Computed values

At the DFT (r2SCAN) level, the (114) surface of Ba3Ag4Au4 (space group Immm) shows a vacuum work function of 3.00 eV.

At the DFT (r2SCAN) level, ZrMn6GaSn5 (0001) (space group P-6m2) (outermost layer a half layer of Sn, subsurface Sn) shows a vacuum work function of 4.53 eV.

At the DFT (r2SCAN) level, Li7Sn2 (010) (space group Cmmm) (outermost layer Sn, subsurface Li) shows a vacuum work function of 3.23 eV.

At the LAK level, an atomically thin sheet of InGaSSe2 (180°-twisted bilayer, Se-on-In stacking) (remark: doubtful: the k-mesh, or the interpolation on it, may be too coarse) shows a vacuum work function of 3.70 eV.